Computed values

compound & symmetry & case & functional & remark & result & observed \\
\hline
CsIrSe$_2$ & #160 & - & DFT (r2SCAN) & - & E$_{form}$ -0.7 eV atom⁻¹ & - \\
GaSnS$_2$ & #140 & - & DFT (r2SCAN) & - & bulk modulus 42 GPa & - \\
Ce5Tl3 & I4/mcm & (110) surface, ending in half a plane of Tl over 2 Ce & DFT (r2SCAN) & - & E$_{vac}$ − E$_F$ 3.3 eV & - \\
R3c ZnSnO$_3$(11-20) deposited on F-43m GaN(110) & - & - & r2SCAN+rVV10 with HSE06 band edges & - & valence band offset ΔE$_v$ (positive if lower in GaN) -1.03 eV; conduction band offset ΔE$_c$ (positive if lower in GaN) -0.885 eV & - \\
LaFe$_2$Al$_3$ & #191 & - & DFT (r2SCAN) & - & average volume per atom 18 Å³ per atom & - \\
NiGeP$_3$ & #9 & - & DFT (r2SCAN) & - & PDOS(E$_F$) of nickel 3d orbitals per eV per atom of Ni 0.53; PDOS(E$_F$) of germanium 4s orbitals per eV per atom of Ge 0.11; PDOS(E$_F$) of germanium 4p orbitals per eV per atom of Ge 0.20; PDOS(E$_F$) of phosphorus 3p orbitals per eV per atom of P 0.16 & - \\
ordered CoGa$_{0.75}$Al$_{0.25}$ & #123 & - & DFT (r2SCAN) & - & imaginary part of the interband dielectric function at 0.5 eV 21; imaginary part of the interband dielectric function at 0.75 eV 22; imaginary part of the interband dielectric function at 1 eV 22; imaginary part of the interband dielectric function at 1.25 eV 22; imaginary part of the interband dielectric function at 1.5 eV 19; imaginary part of the interband dielectric function at 2 eV 16 & - \\
FeCu2Zn & P4mm & - & r2SCAN+SOC & - & spin magnetization 0.65 T & - \\
Ta$_3$W$_2$Rh & #123 & - & DFT (r2SCAN) & - & density of states at the Fermi level 0.72 per eV per atom & - \\
lapieite (CuNiSbS$_3$) & - & missing S atom, site 4a at 0.21 0.13 0.91 & r2SCAN with HSE06 band edges & further charges may be stable & transition level ε(1+/0) measured from the VBM 0.43 eV; transition level ε(1+/0) measured down from the CBM 0.99 eV & - \\
BaSnTeO$_6$ & #188 & - & vdW-DF2 & without LO-TO splitting & ω$_{max}$(Γ) 606 cm^-1 & - \\
FeRh$_2$Se$_4$ & #12 & - & DFT (r2SCAN) & - & energy above the hull (EAH) 41 meV atom⁻¹; crystal binding energy relative to isolated atoms 4.11 eV atom⁻¹; calculated density 7.18 g/cm³ & - \\
Cs$_2$PbFeBr$_6$ & #71 & - & r2SCAN+U+rVV10 shifted to the HSE06 gap & - & direct absorption onset at α = 10 μm⁻¹ 3.75 eV; absorption coefficient at 589 nm from direct transitions 0.00 per μm; η$_{max}$ of an ideal 0.5 μm thick solar cell (direct transitions only) 1.7 % & - \\
Sc$_4$CBi$_2$N & #164 & - & DFT (r2SCAN) & - & V$_{zz}$(C) 0.58 ×10²¹ V/m²; C quadrupolar asymmetry parameter η$_Q$ 0.00; V$_{zz}$(Bi) -72.6 ×10²¹ V/m²; Bi quadrupolar asymmetry parameter η$_Q$ 0.00; absolute value of the nuclear quadrupole coupling constant of bismuth 741 MHz; frequency of the uppermost Bi NQR line 124 MHz & - \\
Sr$_2$NiZn$_3$Ga$_4$ & #115 & - & DFT (r2SCAN) & - & ρλ along the worst axis 28.0 ×10⁻¹⁶ Ω m² & - \\
Ca$_3$Cu$_2$Zn$_3$ & #63 & - & DFT (r2SCAN) & - & mean Bader basin volume V$_{Bader}$ of Ca 15.2 Å^3; mean Bader basin volume V$_{Bader}$ of Cu 22.7 Å^3; mean Bader basin volume V$_{Bader}$ of Zn 25.7 Å^3 & - \\
Rb$_2$Sn$_3$Br$_8$ & #12 & - & r2SCAN+rVV10 & - & E$_{form}$ -1.2 eV atom⁻¹ & - \\
K$_2$MgCoH$_6$ & #164 & (11-20) slab, 5.7 Å film & SG4 & - & E$_{vac}$ − E$_F$ 2.4 eV & - \\
Mg2ZnO3 & Cc & - & GW (G0W0@HSE06) & - & computed VBM–CBM gap 5.2 eV & - \\
Zn$_2$Sn$_2$As$_3$P & #5 & - & HSE06+SOC & - & Seebeck coefficient α (undoped, direction of maximum σ, T = 600 K) -478 μV K⁻¹; Seebeck coefficient α (undoped, direction of maximum σ, T = 900 K) -311 μV K⁻¹; Seebeck coefficient α without doping (second most conductive axis, T = 600 K) -549 μV K⁻¹; Seebeck coefficient α without doping (second most conductive axis, T = 900 K) -351 μV K⁻¹; intrinsic Seebeck coefficient along the least conductive principal axis at 600 K -613 μV K⁻¹; intrinsic Seebeck coefficient along the least conductive principal axis at 900 K -387 μV K⁻¹ & - \\
Mn$_3$AlSi$_2$ & #99 & - & DFT (r2SCAN) & the magnetic order is undecided & maximum on-site magnetic moment 3.59 Bohr magnetons; saturation magnetic polarisation J$_s$ 0.00 T; magnitude of the spin polarization at the Fermi level 0.00 %; E(lowest non-FM order) − E(FM) -1.2 meV per magnetic atom & - \\
AgGeF3 & Cmc21 & - & DFT (r2SCAN) & - & calculated density 5.28 g/cm³; ΔE vs. competing phases 53 meV atom⁻¹; crystal binding energy relative to isolated atoms 3.77 eV atom⁻¹ & - \\
cubic Ca$_2$Ge & - & Y-on-Ca substitution & hybrid DFT (HSE06) & - & transition level ε(1+/0) measured from the VBM 1.01 eV; transition level ε(1+/0) measured down from the CBM 0.02 eV & - \\
BaSm$_2$ZnO$_5$ & #62 & - & DFT (r2SCAN) & - & elastic shear modulus 59.4 GPa; Young's modulus 155 GPa; Poisson ratio 0.30; calculated density 7.38 g/cm³; K 132 GPa; Ranganathan–Ostoja-Starzewski anisotropy index 0.79 & - \\
K$_2$NbCl$_6$ & #128 & - & PBEsol+U & has imaginary modes & optical permittivity ε$_{opt}$ 3.16; lattice contribution to the static dielectric constant 6.25; index of refraction 1.78; birefringence Δn 0.027; below-bandgap Fresnel reflectance 0.078; electronic polarizability 24.4 Å³ per formula unit & - \\
PdScF$_6$ & #2 & - & DFT (r2SCAN) & - & average volume per atom 14 Å³ per atom & - \\
Tb$_3$FeAlS$_7$ & #173 & - & DFT (r2SCAN) & 4f levels left out; 4f moments left out & pressure derivative of the band gap -17.0 meV/GPa; computed change in band gap per unit volumetric strain 1.15 eV; computed volume deformation potential of the minimum direct band gap 0.37 eV; logarithmic derivative of the magnetic moment with respect to volume 0.16; K 67.9 GPa & - \\
La3MnS6 & Cmc21 & at 300 K & r2SCAN+rVV10 & - & κ$_L$ 1.7 W m-1 K-1; lattice thermal conductivity κ$_{pure}$ of isotopically pure material 1.7 W m-1 K-1; κ$_{ph}$ with boundary scattering for 100 nm grains 1.2 W m-1 K-1; thermal diffusivity of the lattice 1.2 mm²/s; C$_V$ 1.49 MJ/(m³ K); heat-capacity-weighted anharmonic phonon linewidth as a percentage of frequency 2.6 & - \\
SiSe$_2$ & #14 & - & HSE06+D3 & - & computed lowest direct bandgap 3.08 eV; computed band gap with SOC 2.96 eV; calculated density 4.12 g/cm³; ΔE vs. competing phases -498 meV atom⁻¹ & SiSe2 (phase not stated): band gap = 2.4 eV, density = 3.665 g/cm³ \\
DyZnPO & #166 & - & r2SCAN shifted to the HSE06 gap & 4f levels left out & computed absorption edge offset above E$_g$ 0.76 eV; direct absorption onset at α = 10 μm⁻¹ 3.39 eV; absorption coefficient at 589 nm from direct transitions 0.057 per μm; η$_{max}$ of an ideal 0.5 μm thick solar cell (direct transitions only) 8.5 % & - \\
wurtzite-derived Mg$_2$SbN$_3$ & - & - & strained cells' stresses (r2SCAN) & - & longitudinal elastic stiffness given to AMSET 211 GPa & - \\
CaMnF$_6$ & #148 & - & DFT-LDA & - & largest local spin magnetic moment μ$_{spin}$ 2.627 Bohr magnetons & - \\